DFT results

## orthorhombic ordered Pb$_2$CdSe$_{1.5}$S$_{1.5}$ (Pmmn, orthorhombic), 2/2 superlattice
hybrid DFT (HSE06) results
mean bond length at the Se site for 6-fold coordination: 2.996 Å